Calculated properties

formula & space group & system & functional & remark & result \\
\hline
Y3Rh2Si3 & Cmcm, no. 63 & dilute B substituting for Si & r²SCAN & with a chemical potential of -1.31 eV for the replaced atom & heat of solution with respect to the pure elemental solute 0.26 eV \\
MgCdScN & P2/c, no. 13 & SL with (m, n) = (2, 2) & r²SCAN & - & volume 18.0 Å³/atom \\
K4SnSiSe6 & P1, no. 1 & - & HSE06 & - & calculated smallest direct gap 2.85 eV; calculated band gap including spin-orbit coupling 2.82 eV; calculated direct gap Eg,dir with spin-orbit coupling included 2.84 eV \\
TaNb2Sn3Se6 & P-62m, no. 189 & - & MACE-MPA-0 (machine-learned potential) & - & bulk modulus K 62 GPa \\